Calculated properties

crystal, space group, case, method, longest distance from B to its first shell of neighbours [Å], mean transverse strain [%]
Nb3B4, Immm, +2.4% uniaxial strain along [100], DFT (r2SCAN), 1.877, -0.490